| formula | space group | system | method | remark | result |
|---|---|---|---|---|---|
| Ag3TeSe2 | P21/m | - | r²SCAN+rVV10 | - | reflectance at 450 nm 33 %; reflectance at 550 nm 31 %; reflectance at 633 nm 28 %; reflectance at 650 nm 28 % |
| Ba2GeS3 | C2/c | - | SevenNet-l3i5 (machine-learned potential) | - | min. optical phonon freq. at Γ (imag. as negative) -100.8 cm⁻¹ |
| Ba2FeCmO6 | Fm-3m | - | r²SCAN+U | - | formation enthalpy -2.68 eV atom⁻¹ |
| SnErCsI6 | P312 | - | r²SCAN+rVV10 shifted to the HSE06 gap | - | refractive index in the long-wavelength limit 2.06; high-frequency dielectric constant 4.24; refractive index at 589 nm 2.18; birefringence in the long-wavelength limit 0.065; birefringence Δn at 589 nm 0.101; Abbe value 11 |
| La2N | P4/mmm | - | TM | - | density of states within about 0.2 eV of the Fermi energy 0.792 states/eV per atom; mean carrier speed at the Fermi energy 4.410 10⁵ m/s |
| orthorhombic palladium disulfide | Pbca | S-site vacancy (V_S), in the growth that favours it most | r²SCAN+rVV10 with HSE06 band edges | further charges may be stable | formation energy in the -2 charge state with the Fermi level at the valence band maximum 3.52 eV; formation energy in the -3 charge state with the Fermi level at the valence band maximum 4.83 eV |
| InZnY2 | Fm-3m | neutral interstitial H atom (H_i), 32-atom cell, from the pure elements | PET-OMat-S (machine-learned potential) | - | energy of formation 0.02 eV |
| Zn3Hg2MgS6 | P3m1 | at 0.5 GPa | r²SCAN+D4 | - | volume per atom 21.7 A^3/atom |
| AuLa4 | I4/m | - | PBEsol | - | magnetic moment 0.00 μ_B/atom |
| Pt2MnO6 | P-31m | - | r2SCAN | - | hole eff. mass (ab plane) 3.7 m_e; hole effective mass along the c axis 3.0 m_e |
| ordered Mg0.2Cd0.8Te(100) surface | I-4m2 | MgCd4Te5 termination above MgCd4Te5 | r²SCAN+rVV10 | - | isotropic surface stress f (tensile positive) 0.3 N/m |
| Y2HfO5 | Cmcm | on the lattice of La2HfO5 | r2SCAN | - | average distance from each atom to its closest neighbor 2.186 angstrom; mean bond length between the Y site and its 6 nearest neighbours 2.378 angstrom |
| ScY2Mg | - | (110) slab, about 7 Å thick | PBEsol | - | WF 3.20 eV |
| GaCoTh | P-62m | - | r2SCAN | - | average interband ε₂ between 800 and 2500 nm 46 |
| Fe2Pd3CuAl6 | P4/mmm | (113) surface | r2SCAN | - | γ_surf 1.54 J m⁻² |
| Be10Mn4YbAs10 | C2/m | - | r2SCAN | - | D_calc 5.13 g/cm3; signed distance to the hull of all other phases (positive above) 20 meV atom⁻¹; cohesive energy 3.62 eV atom⁻¹ |
| EuKGe2O6 | C2/c | - | r²SCAN shifted to the HSE06 gap | - | lowest photon energy with direct absorption coefficient α_dir ≥ 1 μm⁻¹ 3.29 eV; calculated absorption onset relative to the band gap 0.00 eV; lowest photon energy with direct absorption coefficient α_dir ≥ 10 μm⁻¹ 3.29 eV; optical absorption coefficient for vertical transitions at a wavelength of 589 nm 0.00 per μm; theoretical maximum power conversion efficiency of a 0.5 μm thick solar cell from direct absorption 2.3 % |
| GaSc2N3 | P-3m1 | +0.5% biaxial strain in the (0001) plane | CHGNet 0.3.0 (machine-learned potential) | - | strain energy per atom 0.491 meV atom⁻¹; mean in-plane stress (negative in compression) 1.433 GPa |
| Ti4IrC2 | Cmcm | - | r2SCAN | - | real part ε1 of the complex permittivity for 633 nm light 2.6; optical dielectric constant (imaginary part, 633 nm) 19 |
| a-HfSiO4–crystalline ZrC interface, with 7 O/nm² at the interface | - | - | r2SCAN | a learned potential made the glass; this method failed its lab check | eWF 3.932 eV |
| ZrAgSi | P-6m2 | - | r2SCAN | - | hyperbolic bandwidth 0.00 eV; average interband ε₂ between 800 and 2500 nm 31 |
| Na3GaH2P2O9 | C2/m | - | HSE06 | - | high-frequency dielectric constant 2.36; optical refractive index 1.53; optical anisotropy Δn 0.032; reflectance in the transparent region below the gap 0.045; αe 14.3 Å³ per formula unit |
| ThNaKBr6 | P-31c | - | r²SCAN+rVV10 | - | energy separation between the two highest valence bands 0.00 eV |
| Mn6Si2B | P-62m | - | PBEsol | - | B0 190 GPa |